First-principles data

1. InNbPt6 in #123, substitutional W impurity at the Nb site (W(Nb)), 1 in every 4 substituted: DFT-HSE06 average DOS within approximately ±0.4 eV of the Fermi level 0.319 states/eV per atom
2. Al9Cu2Pt4 in #156, neutral missing Al atom (v(Al)) (site 8 of 9), 45-atom cell, chemical potentials of the pure elements: BEEF-vdW (remark: doubtful: it includes the strain energy of another functional's geometry) defect formation enthalpy ΔHf 1.73 eV
3. I6KMnSnTl in #146: DFT-r2SCAN volume 41.2 Å3/atom
4. Li6WN4 in P42/nmc: DFT-r2SCAN electron effective mass m* 1.80 mₑ